[DFT (PBEsol)] CaMn2As2 (P21/m) (remark: doubtful): unit cell volume = 172.0 Å³, number of atoms in the cell = 10
[DFT (r2SCAN)] tetragonal CoMgO2 (P4/mmm) (remark: not the ground state): unit cell volume (Z = 1) = 37.26 Å³
[DFT (r2SCAN)] orthorhombic CsF4Mn (Pbam): unit cell volume = 200.5 Å³, number of formula units Z = 2
[SevenNet-0 (machine-learned potential)] monoclinic Mg3N2O8 (P2_1/c): unit cell volume (26 atoms) = 288.6 Å³
[r²SCAN+rVV10] tetragonal CaCuF4 (I4/mcm): unit cell volume (24 atoms) = 294.7 Å³
[DFT (PBEsol)] rhombohedral F6PtZn (R-3): unit cell volume (hexagonal axes, Z = 3) = 295.9 Å³
[mBEEF] hexagonal CaIrO3 (P6_322): unit cell volume = 137.8 Å³, number of atoms in the cell = 10
[DFT (PBEsol)] SrMgNiPdSi2 (P21/m): unit cell volume (12 atoms) = 217.0 Å³
[PET-OMat-S (machine-learned potential)] cubic FeO6SrTiZr (F-43m): unit cell volume (40 atoms) = 518.8 Å³
[DFT (PBEsol)] tetragonal N2NbZr (P4/mmm): unit cell volume = 44.54 Å³, number of formula units Z = 1
[DFT (PBEsol)] orthorhombic CuGdLaO4 (Cmcm): unit cell volume = 372.3 Å³, number of atoms in the cell = 28, volume per atom = 13.30 Å³
[r²SCAN+U] monoclinic O3W (P2_1/c): unit cell volume (16 atoms) = 211.8 Å³
[r²SCAN+D3(BJ)+SOC] orthorhombic MoN2NbTi2 (Imm2): unit cell volume = 149.2 Å³, number of atoms in the cell = 12
[MACE-MPA-0 (machine-learned potential)] cubic Ba2GaO6Os (Fm-3m) (remark: not the ground state): unit cell volume = 534.7 Å³, number of atoms in the cell = 40
[LAK] RaSb2O6 (P-31m): unit cell volume (9 atoms) = 149.4 Å³
[DFT (PBEsol)] TaP4 (P4/mmm): unit cell volume (Z = 1) = 81.53 Å³
[DFT (r2SCAN)] trigonal Al16Hf15SrTi16 (P-3m1): unit cell volume (Z = 1) = 885.6 Å³
[DFT (PBE)] LiAlB4 (P6/mmm): unit cell volume (Z = 1) = 52.20 Å³
[DFT (r2SCAN)] orthorhombic Si2Y (Cmcm): unit cell volume (12 atoms) = 242.8 Å³
[DFT (r2SCAN)] orthorhombic AcLa2O7Ta (Cmcm): unit cell volume (44 atoms) = 678.9 Å³, volume per atom = 15.43 Å³
[PET-MAD-S 1.6 (machine-learned potential)] monoclinic As2Be2GeP2Sn (C2): unit cell volume = 318.1 Å³, number of formula units Z = 2
[MACE-MPA-0 (machine-learned potential)] Ti2AgAu3Ga2 (P4mm): unit cell volume = 136.7 Å³, number of atoms in the cell = 8, volume per atom = 17.09 Å³
[SevenNet-l3i5 (machine-learned potential)] G-phase Al12Mn: unit cell volume = 418.5 Å³, number of atoms in the cell = 26
[r²SCAN+rVV10] monoclinic F3IMn2 (Cm) (remark: not the ground state): unit cell volume = 254.7 Å³, number of formula units Z = 2, volume per atom = 21.22 Å³
[DFT (PBEsol)] CaCu2O2 (I41/amd): unit cell volume (Z = 4) = 257.4 Å³, volume per atom = 12.87 Å³
[PBE+D3(BJ)] hexagonal MoReS2Se2 (P-6m2): unit cell volume (Z = 1) = 111.9 Å³
[r²SCAN+rVV10] LiGdGe30Te24Se8 (P1): unit cell volume = 1696 Å³, number of formula units Z = 1
[r²SCAN+U+rVV10] Cr2O2ClF (Pmm2): unit cell volume (6 atoms) = 79.80 Å³
[DFT (PBEsol)] B1 MgS: unit cell volume (Z = 4) = 138.9 Å³
[r²SCAN+rVV10] monoclinic Bi2Cs3 (C2/c): unit cell volume (20 atoms) = 1012 Å³
[r²SCAN+rVV10] tetragonal Hg11Mg4Se16Ti (I-42m): unit cell volume = 1799 Å³, number of formula units Z = 2, volume per atom = 28.11 Å³
[DFT (PBEsol)] monoclinic Cd8S3Se4Te (Cm): unit cell volume = 882.7 Å³, number of atoms in the cell = 32